Computed values

crystal; space group; system; theory; lowest optical phonon at the zone centre (negative if imaginary) [cm⁻¹]
MoRu4Co; R3; +0.8% biaxial strain in the (0001) plane; GGA-PBEsol; 151.3